Formula  Symmetry  Theory  Remark  Result  measured
InPuCl5  P1  r2SCAN+U  -  average Bader charge of In 1.29 e; average Bader charge of Pu 2.10 e; average Bader charge of Cl -0.68 e  -
K3Ge2I7  I4/mmm  r2SCAN+rVV10  -  calculated Eg^dir (with SOC) 0.73 eV  -
LaZnIn2  Cmcm  r²SCAN  -  interband imaginary permittivity ε″ at 0.5 eV 50; interband imaginary permittivity ε″ at 0.75 eV 47; interband imaginary permittivity ε″ at 1 eV 40; interband imaginary permittivity ε″ at 1.25 eV 35; interband imaginary permittivity ε″ at 1.5 eV 36; interband imaginary permittivity ε″ at 2 eV 26  -
Eu3S4  I-43d  r2SCAN+U  -  TC 260 K; mean-field ordering temperature 297 K; paramagnetic Curie–Weiss temperature 297 K; total magnon bandwidth W_mag 29 meV  Curie temperature = 3.8 K, Curie-Weiss temperature = 15 K (magnetic susceptibility)
NbCoP  Pnma  r²SCAN  -  d ln μ/d ln V of the magnetic moment μ 2.14; K 246 GPa  -
AgAuTeSe3  P21/m  r2SCAN + SOC  The undoped crystal's own electrons and holes change the coefficient by 10 μV/K or more up to 10¹⁹ per cm³ at 300 K, up to 10²⁰ at 600 K and up to 10²⁰ at 900 K, and the second set's often at heavier doping and lower temperature too. Those values hang on the overlap, and on giving electrons and holes the same relaxation time. r2SCAN can close a real gap. HSE06 gives these bands a gap of 0.28 eV  intrinsic carrier conc. (T = 300 K) 1.2e+19 cm⁻³; intrinsic carrier conc. (T = 600 K) 2.9e+19 cm⁻³; intrinsic carrier conc. (T = 900 K) 6e+19 cm⁻³  -
NH4At  Imm2  r²SCAN  -  formation enthalpy -0.5 eV atom⁻¹  -
NdVO3  P-1  r2SCAN+U and HSE06  -  frequency of the most intense IR-active phonon 405 cm⁻¹; highest infrared intensity among the vibrational modes 682 km/mol; total IR intensity 5118 km/mol; ωLO,max 706 cm⁻¹  -